Computed values

crystal	symmetry	functional	remark	total magnetic moment [μB/formula unit]
InS	P6$_{3}$/mmc	r2SCAN+rVV10	-	0.00
CuB6TeSe	Aea2	r2SCAN	-	0.00
Sr$_{4}$TiRuO$_{8}$	Cmmm	PBEsol	other calculations of this phase find no net moment	2.00
Zr$_{5}$Te$_{4}$	I4/m	r2SCAN+rVV10	-	0.00
Fe6Co2PtNi	P4mm	mBEEF	another spin order may be lower	21.84
Ho$_{2}$BeO$_{3}$(CO$_{3}$)	R32	r2SCAN	4f moments left out	0.00
CoRh	P3m1	PBE	another spin order may be lower	1.96
HfRhAs	Pnma	r2SCAN	-	0.00